{"formula": "Cd3HgTe4(010)", "sg": "Cm", "case": "6.9 Å thick film", "xc": "DFT-PBEsol", "mean distance to the nearest neighbour [Å]": 2.768, "distance between the film's outermost nuclei [Å]": 5.009, "shortest distance between two atoms [Å]": 2.746}
{"formula": "Sc6ZnGa", "sg": "Amm2", "xc": "DFT-r2SCAN", "volume [Å³ per atom]": 22}